compound, space group, case, theory, hole deformation potential [eV]
wurtzite AlSb, "P63mc, hexagonal", "temperature: 300, bands: hse06, carriers: holes, doping: 19", "strained cells' levels (r2SCAN, without spin-orbit coupling)", 3.0